r2SCAN+rVV10 run on C14H8Br2 (P21, No. 4) finished: stiffness matrix element C11 = 21.8 GPa, stiffness matrix element C12 = 8.1 GPa, stiffness matrix element C13 = 8.3 GPa, stiffness matrix element C22 = 16.2 GPa, stiffness matrix element C23 = 8.0 GPa, stiffness matrix element C33 = 30.1 GPa
DFT-r2SCAN run on tetragonal gadolinium molybdate finished: stiffness matrix element C11 = 110 GPa, stiffness matrix element C12 = 43.2 GPa, stiffness matrix element C13 = 37.6 GPa, stiffness matrix element C33 = 105 GPa, stiffness matrix element C44 = 27.0 GPa, stiffness matrix element C66 = 31.7 GPa
a dielectric-dependent hybrid + spin-orbit coupling run on SrSnO3/PbTiO3 on KTaO3(001) (remark: this method failed a lab check: barrier for electrons) finished: conduction band offset E_c(PbTiO3) − E_c(SrSnO3) = -0.358 eV
M08-SO run on Cs2SiH6 (Fm-3m, No. 225), +2% [001] uniaxial strain, lateral dimensions fixed finished: computed band gap = 5.00 eV
GW (G₀W₀@r2SCAN) run on BaBePO4F (Cc, No. 9) finished: computed E_g (direct) = 9.92 eV, quasiparticle weight at the valence band maximum = 0.81, renormalisation factor Z at the conduction-band minimum = 0.87, computed E_gap with SO coupling = 9.68 eV, computed minimum vertical band gap in the presence of SOC = 9.92 eV
r2SCAN+rVV10 run on AcPb2KCl8 (Pmmm, No. 47) finished: m_e* = 0.48 m_e
DFT-r2SCAN run on Zn4Cu15Pt (P4/mmm, No. 123) finished: CIE 1976 lightness = 87, CIELAB a* = 1, colour coordinate b* = 11, CIELAB chroma C* = 11
DFT-r2SCAN run on Zn2ScCa (P4/mmm, No. 123) finished: resistivity × MFP, worst axis = 19.6 ×10⁻¹⁶ Ω m²
r2SCAN+rVV10 run on Te(10-10) covered by Y2C(0001) (remark: this method failed a lab check: work of separation) finished: work of separation = 2.70 J/m²
DFT-r2SCAN run on Ga2Pt2La (P4/nmm, No. 129) finished: electric field gradient (EFG) V_zz at lanthanum nuclei = 4.61 ×10²¹ V/m², EFG asymmetry parameter η at the La site = 0.00, unsigned quadrupole coupling constant (QCC) of La = 22.9 MHz, frequency of the uppermost La NQR line = 4.92 MHz
HSE06+D3(BJ) run on Zn3Sn2MgO6 (P4mm, No. 99) (remark: doubtful: it includes the strain energy of another functional's geometry) finished: ΔH_f = -1.35 eV per atom
Meep, on r2SCAN with the gap of HSE06 run on MgAs2O6 (P-31m) finished: metalens zone efficiency at 365 nm = 42.7 %